Calculated properties

Compound; Symmetry; Method; Remark; Result
amorphous Ge₂₉Te₇₁; -; r2SCAN+rVV10; a learned potential made the glass; "vibrational contribution to the entropy at 300 K 5.74 k_B per atom; zero-point energy 20.0 meV/atom"
Zr₂VAl₃; R3̄m; PBEsol+DMFT; -; γ 25.236 mJ/(mol K²)
CrMnGaN; P3̄m1; r2SCAN meta-GGA; -; "energy above the hull (EAH) 121 meV/atom; atomization energy per atom 4.01 eV per atom; DOS(EF) 0.46 per eV per atom; bare electronic specific heat coefficient γ 4.36 mJ/(mol K²); ρ_calc 6.76 g cm⁻³"
BaCo(SO₄)₂; R3̄; harmonic phonons (r2SCAN+U, with PBEsol+U's Born charges); -; "r2SCAN+U top-to-bottom frequency ratio of the first phonon gap (1 if gapless) 1.03; zero-point vibrational energy (ZPVE) calculated with r2SCAN+U 89.0 meV/atom; phonon entropy at 298 K calculated with r²SCAN+U 227 J/(mol K); harmonic lattice specific heat at T = 298 K at the r²SCAN+U level 198 J/(mol K)"